crystal	symmetry	method	G_Hill [GPa]	VRH Young's modulus [GPa]	C11 [GPa]	C12 [GPa]	C13 [GPa]	C33 [GPa]
CdHg₃SeTe₃	R3m	Stillinger-Weber (force field)	16.80	44.79	69.06	33.94	30.96	71.27